DFT results

Q: What does r2SCAN+U give for BaCuO$_{2}$ (P6/mmm)?
A: The magnetisation with spins free to turn is 0.00 T and the net moment per magnetic atom with spins free to turn is 0.00 μB.